monoclinic Bi₃Ba₄TlO₁₂ (space group No. 12) by r²SCAN → electric field gradient Vzz at Tl 2.69 ×10²¹ V/m², asymmetry parameter η of the Tl EFG tensor 0.88
monoclinic TaAlO₄ (space group No. 13) by r²SCAN → reaction exothermicity with solid nickel 0.00 eV per Ni atom, mass of Ni taken up in step 1 relative to initial sample mass 0.0 %
InAsSe3 (space group Cmc21), holes by r²SCAN + SOC (remark: The undoped crystal's own electrons and holes change the coefficient by 10 μV/K or more up to 10¹⁸ per cm³ at 900 K, and the second set's often at heavier doping and lower temperature too. Those values hang on the gap, and on giving electrons and holes the same relaxation time. r2SCAN usually makes a gap too narrow. HSE06 gives these bands a gap of 1.12 eV) → Seebeck coefficient (1e+18 cm⁻³ doping, 600 K) 651 uV/K, Seebeck coefficient (1e+19 cm⁻³ doping, 600 K) 454 uV/K, Seebeck coefficient (1e+20 cm⁻³ doping, 600 K) 269 uV/K, Seebeck coefficient (1e+21 cm⁻³ doping, 600 K) 104 uV/K
LaI2 (space group I4/mmm) by r²SCAN+rVV10 → electric field gradient Vzz at La 5.69 ×10²¹ V/m², asymmetry parameter η of the La EFG tensor 0.00, absolute value of the nuclear quadrupole coupling constant of lanthanum 28.3 MHz, La NQR frequency ν_NQR (highest line) 6.07 MHz, electric field gradient Vzz at I -3.47 ×10²¹ V/m², asymmetry parameter η of the I EFG tensor 0.00
orthorhombic ZnAg₂GeS₄ (space group No. 31) by r²SCAN + SOC (remark: The undoped crystal's own electrons and holes change the coefficient by 10 μV/K or more up to 10¹⁸ per cm³ at 900 K, and the second set's often at heavier doping and lower temperature too. Those values hang on the gap, and on giving electrons and holes the same relaxation time. r2SCAN usually makes a gap too narrow. HSE06 gives these bands a gap of 1.89 eV) → 900 K intrinsic carrier concentration 3.2e+16 per cm³
monoclinic Mn₂Ca₂C₂N (space group No. 12) by r²SCAN → absolute value of the nuclear quadrupole coupling constant of manganese 26.8 MHz, Mn NQR frequency ν_NQR (highest line) 7.99 MHz, electric field gradient Vzz at C -1.14 ×10²¹ V/m², asymmetry parameter η of the C EFG tensor 0.85, electric field gradient Vzz at N -0.99 ×10²¹ V/m², asymmetry parameter η of the N EFG tensor 0.70
68.1Ta₂O₅-31.9PbO glass (mol%) by r²SCAN+rVV10 (remark: a learned potential made the glass) → mass density ρm 7.731 g cm⁻³, Young's modulus 68.043 GPa, average cation coordination number 5.695, mean bond length 2.087 Å, ΔE_form -2.837 eV atom⁻¹
MgP2O6 (space group P-31m) by MS-PBEl → average volume per atom 9 Å^3/atom
CO₂-I by G0W0+BSE → EB of the lowest-lying direct exciton 4.388 eV, refractive index at λ = 589 nm from the Bethe–Salpeter equation 1.470 [experiment: refractive index 1.41 (solid, at 589 nm)]
β-Ga₁.₅Al₀.₅O₃/β-Ga₁.₂₅Al₀.₇₅O₃ interface on β-Al₁.₂₅In₀.₂₅Ga₀.₅O₃(001) by a dielectric-dependent hybrid + SOC → conduction band offset (β-Ga1.25Al0.75O3 relative to β-Ga1.5Al0.5O3) 0.235 eV, theoretical band gap Eg of β-Ga1.5Al0.5O3 5.545 eV, theoretical band gap Eg of β-Ga1.25Al0.75O3 5.865 eV
tetragonal Fe2B (space group I4/mcm), dilute Te solute by r²SCAN (remark: it replaces Fe; with a chemical potential of -0.19 eV for the replaced atom) → E_sol relative to the pure solute element 4.50 eV
C10H16BrN3 (space group Cc) by r²SCAN+rVV10 → mh at 9° to [001] 8.6 m_e, b-axis hole effective mass 14 m_e, valence-band hole effective mass at an angle of 9° to the reciprocal axis a* 17 m_e
orthorhombic Zn₆Mg₂Ba (space group No. 71) by r²SCAN → CIE L* 85, CIELAB a* 0.00, CIELAB b* -3, C* value in CIELAB color space 3
tetragonal In₉HfLa₂ (space group No. 123) by r²SCAN → ωp 4.28 eV, Fermi-surface rms average of vF 6.87 ×10⁵ m/s, ρ·λ 20.4 ×10⁻¹⁶ Ω m², lowest plasma frequency ωp 3.97 eV, highest plasma frequency ωp in any direction 4.43 eV, ρ × λ (best axis) 19.0 ×10⁻¹⁶ Ω m²
Cu2MgSiSe2S2 (space group C2) by BSE on r²SCAN → S K-edge linear dichroism 0.26 Mb, E_CBM − E_peak for the first S K-edge XANES peak (BSE) -3.1 eV
monoclinic AsP₅ (space group No. 8), hydrogen at an interstitial site (Hᵢ), optimal growth conditions for forming the defect by r²SCAN+rVV10 with HSE06 band edges → defect formation energy with EF halfway between the VBM and CBM 1.58 eV
orthorhombic GaFe₃ (space group No. 71), under uniaxial strain of +2% in the [010] direction, other dimensions fixed by SCAN → theoretical band gap 0.0 eV
1:2 ordered perovskite Ta₂MgBa₃O₉, lithium on the magnesium site (Li_{Mg}) by r²SCAN with HSE06 band edges → PL FWHM (300 K, electron capture, initial charge 0) 0.70 eV
monoclinic Co₄Zr₅ (space group No. 12) by r²SCAN → ΔHf -0.1 eV atom⁻¹
single-layer titanium trisulfide/aluminum(111) by r²SCAN+rVV10 (remark: the sheet didn't stay whole) → energy per unit area to separate the interface into unrelaxed slabs 1.575 J m⁻², monolayer–substrate separation 2.391 Å, WF of the contact 4.063 eV
orthorhombic HgCaK₂SbAs (space group No. 26) by r²SCAN+rVV10 → ΔHf -0.7 eV atom⁻¹
Ti3Cu2 (space group I4/mmm) by EAM (force field) → lowest Γ-point phonon frequency excluding acoustic modes (imaginary reported as negative) 141.2 cm⁻¹
orthorhombic Cu₂Pt₃Fe₃ (space group No. 71) by r²SCAN → first-neighbor distance r(Fe–Cu) 2.61 Å, first-neighbor distance r(Pt–Cu) 2.62 Å, first-neighbor distance r(Fe–Pt) 2.65 Å
NdSmBr5 (space group P21/m) by r²SCAN+rVV10 → electron m* (∥ b) 0.89 m_e, effective electron mass at 17° to the a direction 3.5 m_e, electron effective mass at 17° from c* 4.9 m_e